Calculated properties

According to r2SCAN+U+rVV10, Sr2VCl6 (space group P21/c) has an energy above hull (E_hull) of 0.0 meV/atom and a density ρ of 3.28 g/cm3.
According to r2SCAN, KLi2Pu2O7 (space group C2/m) has an energy above hull (E_hull) of 91 meV/atom, a cohesive energy of the solid of 5.12 eV/atom and a density ρ of 6.72 g/cm3.
At the r2SCAN level, VNi2Ru (space group I-4m2) shows an average Bader volume per V atom of 9.1 Å3, an average Bader volume per Ni atom of 11.4 Å3 and an average Bader volume per Ru atom of 15.6 Å3.
According to r2SCAN, Ag3InCl2F6 (space group C2/m) has an In–F nearest-neighbor distance of 2.07 Å, an Ag–F nearest-neighbor distance of 2.37 Å and an Ag–Cl nearest-neighbor distance of 2.43 Å.
At the r2SCAN level, Nb2W3Mo2 (space group R-3m) shows an orbital-resolved DOS at EF for Nb 4d (eV⁻¹ per Nb atom) of 0.39, an orbital-resolved DOS at EF for W 5d (eV⁻¹ per W atom) of 0.33 and an orbital-resolved DOS at EF for Mo 4d (eV⁻¹ per Mo atom) of 0.33.
At the r2SCAN level, La5AuGe2 (space group I4/mcm) shows an average Bader volume per La atom of 25.8 Å3, an average Bader volume per Au atom of 36.2 Å3 and an average Bader volume per Ge atom of 31.8 Å3.
According to HSE06, Cu4TiTe4 (space group P-43m) (temperature: 300) has a HSE06 BTE lattice thermal conductivity κL in the best-conducting direction at 300 K of 3.37 W m-1 K-1, a κL,avg (300 K, isotopically pure, BTE, HSE06) of 3.39 W m-1 K-1, a relative contribution of four-phonon processes to the scattering of heat-carrying modes at 300 K, from the Boltzmann transport equation with HSE06 of 13.4 %, a κ-weighted median phonon MFP (HSE06, BTE, 300 K) of 86.4 nm, a 300 K lattice thermal conductivity (LTC) along a from the Peierls–Boltzmann equation using HSE06 of 3.37 W m-1 K-1 and a phononic thermal conductivity κph parallel to the crystallographic b axis at 300 K from the BTE at the HSE06 level of 3.37 W m-1 K-1.
At the PET-MAD-S 1.6 (machine-learned potential) level, FrNa3I4 (space group Cmmm) shows an atomic volume of 41 A^3/atom.
According to r2SCAN+rVV10, SiSe (space group C2) has a stiffness coefficient c44 of 2.6 GPa, a stiffness coefficient c55 of 17.9 GPa, a stiffness coefficient c66 of 11.7 GPa, a stiffness coefficient c15 of -3.9 GPa, a stiffness coefficient c25 of 1.3 GPa and a stiffness coefficient c35 of -0.1 GPa.
At the r2SCAN level, MgZr (space group P-3m1) shows an orbital-resolved DOS at EF for Zr 4d (eV⁻¹ per Zr atom) of 0.68.
According to HSE06, a Te monovacancy in MgGeTe2 (space group R-3m) (remark: further charges may be stable) has a charge-state transition level (0/+2) referenced to the VBM of 0.54 eV and a charge-state transition level (0/+2) under the CBM of 0.09 eV.
According to r2SCAN, MgTlInCl4 (space group Cm) has a me* of 0.78 m_0.
According to r2SCAN+rVV10, Ba2MgSnS5 (space group Cmc2_1) has a hole effective mass along [100] of 1.7 m_0, a hole effective mass along c of 2.6 m_0 and a b-axis hole effective mass of 13 m_0.
At the HSE06 level, a random alloy of Sc1.3In0.7Si2O7 (space group C2/m) shows a calculated band gap with SOC of 5.76 eV and a calculated Eg bowing factor of 1.45 eV.
According to r2SCAN+SOC, positive charge carriers (holes) in PtBe5 (space group F-43m) (remark: The undoped crystal's own electrons and holes change the coefficient by 10 μV/K or more up to 10¹⁹ per cm³ at 300 K, up to 10²⁰ at 600 K and up to 10²⁰ at 900 K, and the second set's often at heavier doping and lower temperature too. Those values hang on the gap, and on giving electrons and holes the same relaxation time. HSE06 gives these bands a gap of 0.31 eV) has a Seebeck coefficient at 900 K and a carrier concentration of 1e+18 cm⁻³ of 80 μV/K, a Seebeck coefficient at 900 K and a carrier concentration of 1e+19 cm⁻³ of 85 μV/K, a Seebeck coefficient at 900 K and a carrier concentration of 1e+20 cm⁻³ of 122 μV/K and a Seebeck coefficient at 900 K and a carrier concentration of 1e+21 cm⁻³ of 94 μV/K.
At the r2SCAN+SOC level, CuGa3P2Se2 (space group P-4m2) (remark: The undoped crystal's own electrons and holes change the coefficient by 10 μV/K or more up to 10¹⁹ per cm³ at 900 K, and the second set's often at heavier doping and lower temperature too. Those values hang on the gap, and on giving electrons and holes the same relaxation time. r2SCAN usually makes a gap too narrow. HSE06 gives these bands a gap of 1.53 eV) shows an intrinsic S at 600 K of -515 μV/K and an intrinsic S at 900 K of -369 μV/K.
According to SevenNet-0 (machine-learned potential), Ba3LaO4 (space group C2/m) (ε_biax = -1.5% in the (001) plane) has a lowest zone-center optical phonon frequency (negative if imaginary) of 55.65 cm^-1.
At the rVV10 level, C6H16O14 (space group P-1) (ε_biax = -1% in the (001) plane) shows a distance from H to its farthest first-shell neighbor of 1.016 Å.
At the r2SCAN+rVV10 level, orthorhombic TiSi(210) deposited on δ-NbN(100) shows a work per unit area to separate the interface into two free surfaces of 1.86 J/m^2, a d_min (film–substrate) of 1.92 Å and a contact potential across the interface of 1.24 eV.
At the TM level, Cu2SnSiF12 (space group P-1) shows a maximum spin magnetic moment on a single atom of 0.805 Bohr magnetons.
At the r2SCAN level, YNi4Ge2 (space group P42/mnm) shows a Drude plasma energy ħΩ_p of 3.34 eV, a Fermi-surface rms average of vF of 2.68 ×10⁵ m/s, a ρ0λ product of 13.2 ×10⁻¹⁶ Ω m², a minimum plasma frequency of 2.91 eV, a maximum Drude plasma frequency of 4.06 eV and a best-axis ρλ of 10.1 ×10⁻¹⁶ Ω m².
At the r2SCAN level, Sc3PdPt2In3 (space group P-62m) shows an absorption cross section per unit volume of a small sphere in water from 400 to 700 nm of 16 μm²/μm³ and an absorption cross section per unit volume of a small sphere in water from 700 to 1350 nm of 4.8 μm²/μm³.
At the HISS level, Ti3Pt2PdZn2Al (010) (space group Amm2) (slab thickness = 6.4 Å) shows a workfunction of 4.5 eV.
At the r2SCAN level, La2GaSi (space group P21/m) shows a stiffness coefficient c11 of 113 GPa, a stiffness coefficient c12 of 27.0 GPa, a stiffness coefficient c13 of 42.7 GPa, a stiffness coefficient c22 of 118 GPa, a stiffness coefficient c23 of 31.4 GPa and a stiffness coefficient c33 of 107 GPa.
According to r2SCAN, SmBi2O4Cl (space group P4/mmm) has a basal-plane hole effective mass of 0.99 m_0 and a hole effective mass along c of 1.6 m_0.
At the r2SCAN level, PtGe2 (space group Pnnm) (ε_biax = +1% in the (001) plane) shows a distance from Ge to its farthest first-shell neighbor of 2.561 Å and a (001) out-of-plane strain of -1.206 %.
At the r2SCAN level, a neutral Sc monovacancy in Sc2SnO2 (space group I4/mmm) (in the scandium-rich limit) shows an energy of formation of 6.2 eV.
At the r2SCAN level, Cs3In2F9 (space group P-3m1) shows a calculated electronic band gap of 4.9 eV.
According to r2SCAN+U, SrNi4O8 (space group R-3m) has a me* in the ab plane of 2.0 m_0 and an electron mass parallel to the c-axis of 15 m_0.
According to r2SCAN, HfGeSe (space group P4/nmm) has a principal EFG component Vzz at the Hf site of -6.44 ×10²¹ V/m², a hafnium electric field gradient (EFG) asymmetry parameter of 0.00, an unsigned quadrupole coupling constant (QCC) of Hf of 525 MHz, a highest ν_NQR(Hf) of 113 MHz, a principal EFG component Vzz at the Ge site of -14.5 ×10²¹ V/m² and a germanium electric field gradient (EFG) asymmetry parameter of 0.00.
According to r2SCAN+SOC, AcFePtO6 (space group P312) has an orbital moment μL of Fe for spins parallel to the c axis of 0.063 Bohr magnetons, an orbital moment μL of Pt for spins parallel to the c axis of 0.003 Bohr magnetons, an orbital moment μL of O for spins parallel to the c axis of 0.004 Bohr magnetons, an orbital magnetic moment of iron with spins along [1 −1 0] of 0.027 Bohr magnetons, an orbital magnetic moment of platinum with spins along [1 −1 0] of 0.011 Bohr magnetons and an orbital magnetic moment of oxygen with spins along [1 −1 0] of 0.003 Bohr magnetons.
According to r2SCAN+U+rVV10, Sr2MnBr6 (space group P21/c) has a calculated electronic band gap of 4.0 eV.